InAl(BO<sub>3</sub>)<sub>2</sub> (space group No. 148)
functional: r2SCAN
C<sub>15</sub>: -14.9 GPa

Sr2NiPaO6 (space group C2/m)
functional: r²SCAN+U
Sr-site V<sub>zz</sub>: -2.96 ×10²¹ V/m²
quadrupole asymmetry parameter for strontium: 0.82
magnitude of the Sr quadrupole coupling constant: 21.9 MHz
Sr NQR frequency ν<sub>NQR</sub> (highest line): 3.44 MHz
Ni-site V<sub>zz</sub>: -2.73 ×10²¹ V/m²
quadrupole asymmetry parameter for nickel: 0.03

Ga<sub>4</sub>AlSb<sub>3</sub>As<sub>2</sub> (space group No. 44)
functional: r2SCAN
lowest zone-center optical phonon frequency (negative if imaginary): 52.31 cm⁻¹

Sc<sub>4</sub>Al<sub>3</sub>Ge (space group No. 25)
functional: r2SCAN
reflectivity at 450 nm: 44 %
reflectivity at 550 nm: 43 %
reflectivity at 633 nm: 47 %
reflectivity at 650 nm: 47 %

Li<sub>10</sub>B<sub>14</sub>O<sub>25</sub>Cl<sub>2</sub> (space group No. 196)
functional: r2SCAN
modulus of rigidity: 80.9 GPa
modulus of elasticity in tension: 194 GPa
Poisson's ratio ν: 0.20
crystal density: 2.60 g/cc
B: 107 GPa
universal elastic anisotropy index: 0.07

P63mc CdSe(11-20) on P3121 Te(10-10)
functional: r²SCAN+rVV10
work of separation: 0.215 J/m^2
closest atomic contact across the interface: 3.32 Å
interface dipole barrier: 0.158 eV

Ag<sub>2</sub>S<sub>2</sub>O<sub>7</sub> (silver pyrosulfate) (space group No. 2), electrons in the conduction band
functional: HSE06 + spin-orbit coupling
S at carrier concentration 1e+18 cm⁻³ and T = 900 K: -549 uV/K
S at carrier concentration 1e+19 cm⁻³ and T = 900 K: -352 uV/K
S at carrier concentration 1e+20 cm⁻³ and T = 900 K: -168 uV/K

Hf<sub>2</sub>PNS (space group No. 166)
functional: r²SCAN+rVV10
mean atomic volume: 17.4 Å³/atom